According to r²SCAN with HSE06 band edges, interstitial W in Mg3WN4 (Pmn21) has a unpaired electrons (charge +5) of 1, a unpaired electrons (charge +4) of 0.00, a unpaired electrons (charge +3) of 1, a unpaired electrons (charge +2) of 2, a unpaired electrons (charge +1) of 1 and a unpaired electrons (charge 0) of 0.00.